{"formula": "Sr3LaV4O12", "sg": "I4/m", "xc": "r2SCAN+U", "elastic constant C16 [GPa]": 3.6}